At the SCAN level, Li2GeSiS4 in Fmm2 shows a cell volume of 646.6 Å³ and a number of formula units Z of 4.

At the DFT (r2SCAN) level, orthorhombic La3NiO4 in Cmmm, no. 65 shows a cell volume (Z = 4) of 658.6 Å³ and a volume per atom of 20.58 Å³.

According to DFT (r2SCAN), monoclinic ordered Sc0.125Al0.875N in Cm, no. 8 has a cell volume of 347.8 Å³ and a number of atoms in the cell of 32.

At the r2SCAN+D3(BJ) level, Pd3Te3Se in Cm shows a cell volume (28 atoms) of 621.3 Å³.

At the PBE+D3(BJ) level, orthorhombic W3ReSe8 in Pmm2, no. 25 shows a cell volume (12 atoms) of 237.1 Å³.

At the hybrid DFT (HSE06) level, rhombohedral Na2Hg(CO3)2 in R-3, no. 148 shows a cell volume (hexagonal axes, 33 atoms) of 398.0 Å³.

According to DFT (PBEsol), tetragonal ZrTiCu2Si4 in P4mm, no. 99 has a cell volume of 113.9 Å³ and a number of atoms in the cell of 8.

At the DFT (r2SCAN) level, cubic Hf7TaC8 in Fm-3m, no. 225 shows a cell volume of 785.9 Å³ and a number of formula units Z of 4.

At the r2SCAN+rVV10 level, chalcopyrite silver aluminium diselenide shows a cell volume (Z = 4) of 388.3 Å³.

According to DFT (PBEsol), hexagonal Ca3Ag3SbP2 in P-62m, no. 189 has a cell volume of 373.6 Å³ and a number of formula units Z of 2.

At the DFT (LDA) level, diamond cubic elemental silicon in Fd-3m, no. 227 shows a cell volume of 158.6 Å³ and a number of atoms in the cell of 8.

At the GFN1-xTB (tight binding) level, trigonal Ge6SiC in P3m1, no. 156 shows a cell volume of 169.9 Å³, a number of formula units Z of 1 and a volume per atom of 21.24 Å³.

At the LAK level, MoSi2-type Hf2Cu in I4/mmm, no. 139 shows a cell volume of 116.6 Å³ and a number of atoms in the cell of 6.

According to MACE-MPA-0 (machine-learned potential), rhombohedral MgCaS2 in R-3m, no. 166 has a cell volume (hexagonal axes) of 245.5 Å³ and a number of formula units Z of 3.

According to DFT (r2SCAN), RbLiMoO4 in P63 has a cell volume of 251.2 Å³, a number of formula units Z of 2 and a volume per atom of 17.94 Å³.

According to DFT (r2SCAN), monoclinic LiTa2WAu2 in C2/m, no. 12 has a cell volume (Z = 4) of 398.6 Å³.

According to DFT (r2SCAN), orthorhombic InGa3PBi3 in Pmm2, no. 25 has a cell volume of 240.5 Å³, a number of formula units Z of 1 and a volume per atom of 30.06 Å³.

At the hybrid DFT (HSE06) level, cubic ZrCoNiZn in F-43m, no. 216 shows a cell volume of 218.7 Å³, a number of formula units Z of 4 and a volume per atom of 13.67 Å³.

According to r2SCAN+rVV10, defect chalcopyrite cadmium indium selenide in I-4, no. 82 has a cell volume of 400.7 Å³ and a number of formula units Z of 2.

According to DFT (LDA), CdHgSSe in R3m has a cell volume (hexagonal axes, 12 atoms) of 312.8 Å³.

At the r2SCAN+D3(BJ) level, trigonal InSnO3 in P-31m, no. 162 shows a cell volume (Z = 2) of 170.6 Å³.

At the r2SCAN+D4 level, monoclinic SiTeS in P21/c, no. 14 shows a cell volume (12 atoms) of 342.6 Å³ and a volume per atom of 28.55 Å³.

At the rigid-ion Morse (force field) level, ZrGeO4 in I41/a shows a cell volume of 252.9 Å³ and a number of atoms in the cell of 24.

According to PBE+U, Sr3MnGe2O9 in C2/c has a cell volume (60 atoms) of 993.6 Å³.